DFT results

- rhombohedral yttrium indium nitride Y$_2$In$_3$N$_5$ in R3m: r²SCAN maximum on-site magnetic moment 0.45 Bohr magnetons, magnetization 0.00 T, modulus of the electron spin polarization P(E$_F$) 0.00 %, lowest energy among non-FM spin configurations, referenced to FM -107 meV per magnetic atom
- cubic barium nickel tungsten oxide Ba$_2$NiWO$_6$ in Fm-3m: HSE maximum on-site magnetic moment 1.75 Bohr magnetons, magnetization 0.00 T, lowest energy among non-FM spin configurations, referenced to FM -10 meV per magnetic atom [measured: ordered moment = 2.3 μB (perovskite, for Ni, neutron diffraction)]
- SnMoO4 in I41md: r2SCAN+U maximum on-site magnetic moment 1.17 Bohr magnetons, magnetization 0.33 T, lowest energy among non-FM spin configurations, referenced to FM 12 meV per magnetic atom
- MnIr2O5 in P63/mmc: r2SCAN+U maximum on-site magnetic moment 3.16 Bohr magnetons, magnetization 0.00 T, modulus of the electron spin polarization P(E$_F$) 0.00 %, lowest energy among non-FM spin configurations, referenced to FM -38 meV per magnetic atom